Simulation summary

We ran r2SCAN on Al2 Li3 Rh1 (P4/mmm) and found that its ρ is 3.08 g/cm^3, its crystal binding energy relative to isolated atoms is 3.30 eV atom⁻¹ and its N(EF) is 0.436 per eV per atom.
We ran r²SCAN+U on Cu2Mn3F10 (P-1) and found that its max. atomic moment is 4.19 μB, its saturation magnetization is 0.81 T and its FM stabilisation energy against the most favourable competing order is -50 meV per magnetic atom.
When Ge4 Ir4 La3 (I-43m) is calculated with r2SCAN, the max. atomic moment is 0.09 μB, the saturation magnetization is 0.05 T, the absolute DOS spin polarization at EF is 72 % and the FM stabilisation energy against the most favourable competing order is 4 meV per magnetic atom.
We ran r2SCAN on As2 K1 Zn2 (P-3m1) and found that its G is 9 GPa and its Young's modulus E is 26 GPa.
We ran r²SCAN+rVV10 on monoclinic InGaO3 (C2/m) and found that its ε(0) is 9.9.
When Al1 Ba1 Ge1 H1 (P3m1) is calculated with r²SCAN+rVV10 with independent particles and HSE06's gap, the independent-particle electronic dielectric constant is 11.94, the spread of the absorption onset energy E_onset between polarisations is 0.00 eV, the theoretical maximum solar cell efficiency for a film 30 nm thick is 13.2 % and the absorption coefficient at 589 nm is 15.17 per μm.
We ran r2SCAN on Ba2 Cu1 F6 (Cmce) and found that its calculated minimum direct energy gap is 1.67 eV.
We ran PET-OMat-S+D3(BJ) (machine-learned potential) on GaAlAs2 (P3m1) and found that its atomic volume is 22.8 Å^3/atom.
When W2GeSi3 (P4mm) is calculated with r2SCAN, the density of states within about 0.2 eV of the Fermi energy is 0.083 states/eV per atom.
When Br3 I1 Nb2 O2 (P1) is calculated with an independent-particle absorption spectrum (r²SCAN+D4, shifted to HSE06's gap), the independent-particle electronic dielectric constant is 5.70 and the calculated optical absorption edge minus bandgap is 0.38 eV.
When Gd2 Ge2 O12 Si1 W1 (C2) is calculated with PBE+U, the ΔHf is -2.72 eV atom⁻¹.
We ran r2SCAN on Au1 Ba1 C4 Li1 (C2) and found that its ΔHf is 0.16 eV atom⁻¹.
We ran PBEsol on quartz-type BPO4 and found that its ε(0) is 5.8.
We ran r²SCAN+D4 on Nb2O2Br3Cl (P1) and found that its ρ is 4.53 g/cm^3 and its energy above the convex hull of competing phases is 0 meV atom⁻¹.
When CsCl-type CoSi(110) (Pm-3m) (11.7 Å film) is calculated with PBEsol, the density of states within about 0.2 eV of the Fermi energy is 0.640 states/eV per atom, the degree of spin polarisation around EF is -15.39 % and the largest atomic spin magnetic moment is 0.562 μB.
We ran r²SCAN+rVV10 on Lu2 O2 Pb1 (I4/mmm) and found that its ρ is 10.28 g/cm^3, its energy above the convex hull of competing phases is -21 meV atom⁻¹, its crystal binding energy relative to isolated atoms is 6.37 eV atom⁻¹ and its N(EF) is 0.21 per eV per atom.